Simulation summary

crystal; space group; case; method; remark; result
rhombohedral TiMnS3; R-3, No. 148; -; r²SCAN; -; "G 40.3 GPa; tensile modulus 103 GPa; Poisson ratio 0.28; mass per unit volume 3.57 g/cm3; bulk modulus 78.6 GPa; A^U 0.06"
monoclinic C16H16BrNO5; P21, No. 4; -; r2SCAN+SOC; -; "hole-band spin splitting 0.00 meV; SOC-induced conduction-band spin splitting 0.00 meV"
cubic AuPdNi4; F-43m, No. 216; -; r²SCAN; -; "d ln μ/d ln V of the magnetic moment μ 1.23; bulk modulus 193 GPa"
monoclinic In4Se3S2; C2/m, No. 12; -; r2SCAN+rVV10; -; occupied S 3p band center relative to the Fermi level -3.68 eV
orthorhombic UAgCsTe3; Cmcm, No. 63; -; r2SCAN+rVV10; -; largest sphere-integrated spin magnetic moment 2.19 μB
tetragonal ZnFeTi4; P4/mmm, No. 123; (110) surface plane, slab thickness = 8.3 Å; PBEsol; -; surface energy γ 2.2 J/m^2
TaTe2(20-1) on top of Ca3SnO(100); -; -; r2SCAN+rVV10; this method failed a lab check: work of separation; ideal work of separation (W_sep) 1.05 J/m^2
monoclinic SnPb2S2Se; Pm, No. 6; -; r²SCAN; -; "theoretical largest gap near EF 0.301 eV; theoretical E_LUMO − E_HOMO 0.301 eV"
SrPd3In3; P63/m; -; r²SCAN; -; "spectral reflectance R(λ) at 450 nm 54 %; spectral reflectance R(λ) at 550 nm 67 %; spectral reflectance R(λ) at 633 nm 70 %; spectral reflectance R(λ) at 650 nm 70 %"
orthorhombic CmSeI; Pmmn, No. 59; -; HSE06; -; theoretical electronic band gap 3.1 eV
ThNi2(10-11) on top of RbH(100); -; -; r2SCAN+rVV10; -; "shortest nearest-neighbor distance across the interface 1.60 angstrom; dipole-induced potential shift at the interface 2.91 eV"
tetragonal AgAuPdCa; I-4m2, No. 119; (100) surface plane, slab thickness = 4.2 Å; r²SCAN; -; "⟨dNN⟩ 2.769 angstrom; z_max − z_min of the slab's atomic positions 2.724 angstrom; smallest interatomic separation 2.708 angstrom"
monoclinic DyTbK2Se4; P2/m, No. 10; -; r2SCAN+rVV10; -; "K 3p electron count per atom (filled states) 6.0; occupied K 3p band centre relative to the VBM -13.16 eV; Tb 5d electron count per atom (filled states) 1.8; Dy 5d electron count per atom (filled states) 1.8; Se 4p electron count per atom (filled states) 4.9; occupied Se 4p band centre relative to the VBM -1.58 eV"
inverse perovskite PbBa3O; -; -; PBEsol; -; "vL (polycrystal) 3.365 km s⁻¹; S-wave velocity of the polycrystalline material 2.001 km s⁻¹; elastic Debye temperature θD 208.5 K"
monoclinic PuLaNa2S4; P2/m, No. 10; -; r²SCAN; -; "electron effective mass along b 3.4 m_e; effective electron mass at 8° to the c direction 49 m_e"
monoclinic Ir4RuMn; P2/m, No. 10; -; r²SCAN; doubtful; atomic volume 14 Å3/atom
Ba4ClF7; Pm; -; r²SCAN; -; atomic volume 21 Å3/atom
tetragonal Cu4PtPd4Co4; I4/m, No. 87; -; PET-OMat-S (machine-learned potential); -; "modulus of rigidity (Hill average) 58.38 GPa; Young's modulus (Voigt–Reuss–Hill average) 156.7 GPa; C11 218.2 GPa; C12 129.9 GPa; C13 144.5 GPa; C33 211.1 GPa"
orthorhombic Mn2SeTe; Pmmn, No. 59; +2% (001) biaxial strain; r²SCAN; not the ground state; atomic volume 24 Å3/atom
tetragonal Ru4Sc5Ge; P4/mmm, No. 123; -; r²SCAN; -; "Sc 3d PDOS at EF (states/eV/Sc atom) 0.41; Ru 4d PDOS at EF (states/eV/Ru atom) 0.39; Ge 4s PDOS at EF (states/eV/Ge atom) 0.028; Ge 4p PDOS at EF (states/eV/Ge atom) 0.34"
C6H6AgNO3S; P21/c; Ag vacancy; r2SCAN+rVV10 with HSE06 band edges; further charges may be stable; "unpaired electron count at charge 0 1; unpaired electron count at charge -1 0.00"
Fe6Ga5; C2/m; -; r²SCAN; -; bulk modulus K 136 GPa
Mg2Si(111) on top of BeTe(110); -; -; r2SCAN+rVV10; -; "ideal work of separation (W_sep) 0.39 J/m^2; shortest nearest-neighbor distance across the interface 2.33 angstrom; dipole-induced potential shift at the interface -0.69 eV"
tetragonal Ni2CaAs2; P4/nmm, No. 129; -; r²SCAN; -; "bandwidth of hyperbolic dispersion 0.00 eV; mean interband ε″ (800–2500 nm) 34"
trigonal PdZnTeO6; P-31c, No. 163; free carriers (electrons); HSE06+SOC; -; "Seebeck coefficient at 900 K and a carrier concentration of 1e+18 cm⁻³ -799 μV K⁻¹; Seebeck coefficient at 900 K and a carrier concentration of 1e+19 cm⁻³ -601 μV K⁻¹; Seebeck coefficient at 900 K and a carrier concentration of 1e+20 cm⁻³ -403 μV K⁻¹; Seebeck coefficient at 900 K and a carrier concentration of 1e+21 cm⁻³ -208 μV K⁻¹"
HZO (HfZrO4); Pc, No. 7; aluminum–gallium defect pair (AlZr–GaHf), chemically ordered alloy; r²SCAN; the host may rearrange around Al_Zr–Ga_Hf(0); (0/2−) CTL above the VBM 0.53 eV
In0.6875Ga0.3125As/In0.4375Al0.1875Ga0.375As0.875P0.125 on InP(001); -; -; HSE06+SOC; -; "conduction band step from In0.6875Ga0.3125As to In0.4375Al0.1875Ga0.375As0.875P0.125 0.373 eV; valence band step from In0.4375Al0.1875Ga0.375As0.875P0.125 to In0.6875Ga0.3125As 0.162 eV; theoretical bandgap of In0.6875Ga0.3125As 0.477 eV; theoretical bandgap of In0.4375Al0.1875Ga0.375As0.875P0.125 1.01 eV"
hexagonal Ga3Ag6La2; P-62m, No. 189; -; r²SCAN; -; ΔHf -0.3 eV per atom
orthorhombic PtIrWV; Pmmm, No. 47; -; r²SCAN; metallic, and in good metals electrons carry most of the heat; "electronic thermal conductivity from the Wiedemann–Franz law at 300 K 64 W/(m K); B/G 1.77; speed of sound (longitudinal) 5.54 km s⁻¹; shear sound velocity 3.14 km s⁻¹; Debye velocity 3.50 km s⁻¹; Debye temperature 428 K; minimum lattice contribution to the thermal conductivity 1.1 W/(m K)"
monoclinic Ca4SiN4; P21/c, No. 14; nitrogen monovacancy (VN), lattice site 4e (0.4, 0.53, 0.6), growth environment where the defect forms most readily; r2SCAN with HSE06 band edges; further charges may be stable; formation energy with the Fermi level at midgap 0.26 eV
triclinic PuTl2KF6; P-1, No. 2; -; r2SCAN+U; -; "mean K Bader volume 19.2 Å³; mean Tl Bader volume 32.1 Å³; mean Pu Bader volume 19.0 Å³; mean F Bader volume 17.2 Å³"
orthorhombic InAu4Ca; Cmcm, No. 63; -; r²SCAN; -; "CIELAB lightness L* 88; CIELAB a* -1; CIELAB b* (+ yellow, − blue) 8; CIELAB chroma C* 8"